Simulation summary

## Hf<sub>4</sub>SiGe<sub>3</sub> (Pm)
r2SCAN meta-GGA results
enthalpy of formation: -0.73 eV atom⁻¹

## Mn<sub>3</sub>TiO<sub>8</sub> (P6<sub>3</sub>mc)
r2SCAN+U and HSE06 results
elastic modulus c<sub>11</sub>: 302 GPa
elastic modulus c<sub>12</sub>: 94.2 GPa
elastic modulus c<sub>13</sub>: 89.7 GPa
elastic modulus c<sub>33</sub>: 213 GPa
elastic modulus c<sub>44</sub>: 68.2 GPa

## FeNbF<sub>6</sub> (P-1)
r2SCAN+U results
E<sub>hull</sub>: 2 meV per atom
ρ: 3.82 g/cm3

## SrPt<sub>4</sub>In<sub>6</sub> (I-42m)
r2SCAN meta-GGA results
Sr-site V<sub>zz</sub>: 7.09 ×10²¹ V/m²
EFG asymmetry (Sr): 0.00
Sr NQCC (absolute value): 52.3 MHz
highest Sr NQR frequency: 8.72 MHz

## CaPr<sub>2</sub>Sn<sub>2</sub> (P4/mbm)
r2SCAN, with independent particles results
optical constant k of the film at 193 nm: 2.04
optical constant n of the film at a wavelength of 193 nm: 0.97
film thickness required to reach an optical density of 3 at 193 nm: 55 nm

## Hf<sub>3</sub>ZrSn<sub>2</sub>C<sub>2</sub> (P3m1)
MACE-MPA-0 (machine-learned potential) results
enthalpy of formation: -0.83 eV atom⁻¹

## HfNbMo<sub>6</sub> (Amm2)
r2SCAN meta-GGA results
volume: 16.4 Å³ per atom

## silver indium selenide (R3m)
r2SCAN+SOC results
remark: The undoped crystal's own electrons and holes change the coefficient by 10 μV/K or more up to 10²⁰ per cm³ at 300 K, up to 10²¹ at 600 K and up to 10²¹ at 900 K, and the second set's often at heavier doping and lower temperature too. Those values, of which some even have their sign reversed, hang on the overlap, and on giving electrons and holes the same relaxation time. r2SCAN can close a real gap. HSE06 gives these bands no gap
σ/τ at zero doping and T = 300 K: 21 ×10¹⁸ per Ω m s
σ/τ at zero doping and T = 600 K: 26 ×10¹⁸ per Ω m s
σ/τ at zero doping and T = 900 K: 31 ×10¹⁸ per Ω m s

## Sr4Al6O12(SO4) (I-43m)
r2SCAN meta-GGA results
effective mass of electrons: 0.48 m0

## Cs<sub>3</sub>LiCe<sub>2</sub>Se<sub>6</sub> (C2/m)
r2SCAN+rVV10 results
Li-site V<sub>zz</sub>: 0.031 ×10²¹ V/m²
EFG asymmetry (Li): 0.54
Li NQCC (absolute value): 0.030 MHz
highest Li NQR frequency: 0.016 MHz
Ce-site V<sub>zz</sub>: 5.12 ×10²¹ V/m²
EFG asymmetry (Ce): 0.07

## InGaO<sub>3</sub> (Cmc2<sub>1</sub>), +2% biaxial strain in the (010) plane, other dimensions held
HSE06+D3 results
average nearest-neighbor distance ⟨d<sub>NN</sub>⟩: 1.916 angstrom
minimum first-shell distance around In: 2.131 angstrom
longest In bond length in the first coordination shell: 2.260 angstrom

## SrGaTaSe<sub>5</sub> (C2/c)
r2SCAN+D3(BJ) results
volume: 26.3 Å³ per atom

## PbMnZrO<sub>5</sub> (P4<sub>2</sub>/nmc)
r2SCAN+U+rVV10 results
ρ: 7.52 g/cm3
formation energy ΔE<sub>cp</sub> relative to the most competing phases: 31 meV per atom

## P3<sub>1</sub>21 Te (10-10) covered by P6<sub>3</sub>/mmc Hf<sub>2</sub>S (10-10), coincidence cell 2
r2SCAN+rVV10 results
remark: this method failed a lab check: work of separation
separation work: 1.75 J/m^2

## Cu<sub>2</sub>HgSiS<sub>2</sub>Se<sub>2</sub> (C2), Si<sub>Cu</sub><sup>0</sup>, 32-atom cell
r2SCAN meta-GGA results
calculated maximum bandgap in the neighbourhood of the Fermi energy: 0.567 eV
calculated gap between the highest occupied and lowest unoccupied levels: 0.000 eV

## Ti<sub>3</sub>Cu<sub>4</sub>Al<sub>2</sub> (P-3m1)
r2SCAN meta-GGA results
remark: metallic, and in good metals electrons carry most of the heat
ratio of bulk modulus to shear modulus: 2.16
longitudinal wave speed c<sub>L</sub>: 6.14 km s⁻¹
transverse wave speed c<sub>T</sub>: 3.28 km s⁻¹
average sound velocity: 3.67 km s⁻¹
Debye temperature θ<sub>D</sub>: 454 K
minimum lattice thermal conductivity: 1.2 W m⁻¹ K⁻¹